Within r²SCAN, GeTc2O6 (P4_2/mnm) is found to have a unit cell volume (18 atoms) of 188.3 Å³ and a volume per atom of 10.46 Å³.

Within vdW-DF2, Ag2Cu2Al7In (Fmm2) is found to have a unit cell volume (48 atoms) of 950.0 Å³ and a volume per atom of 19.79 Å³.

Ti4NiAl5 (P4/mmm) was studied in r2SCAN+rVV10, where its unit cell volume (10 atoms) equals 150.9 Å³.

hexagonal K2MnF6 was studied in r2SCAN+U, where its unit cell volume (18 atoms) equals 257.9 Å³ and its volume per atom equals 14.33 Å³.